DFT results

1. C6H8CuIN2 [P21/c]: r²SCAN+rVV10 gap slope with pressure -129 meV/GPa, calculated gap slope with log volume 1.52 eV, calculated least direct gap slope with log volume 0.93 eV, hydrostatic bulk modulus 11.8 GPa